La3NiIn11 (P4/mmm) was studied in r2SCAN meta-GGA, where its L* equals 87, its a* coordinate in CIELAB color space equals -1, its colour coordinate b* equals 4 and its CIE 1976 a,b chroma equals 4.
SrPt2In7 (I4/mmm) was studied in r2SCAN meta-GGA, where its L* equals 84, its a* coordinate in CIELAB color space equals 1, its colour coordinate b* equals -2 and its CIE 1976 a,b chroma equals 2.
Within r2SCAN meta-GGA, BaPt6Ga4 (P-6m2) is found to have a L* of 78, an a* coordinate in CIELAB color space of 2, a colour coordinate b* of 1 and a CIE 1976 a,b chroma of 2.
CrP (chromium phosphide) (P-6m2) was studied in r2SCAN meta-GGA, where its L* equals 77, its a* coordinate in CIELAB color space equals -4, its colour coordinate b* equals 3 and its CIE 1976 a,b chroma equals 5.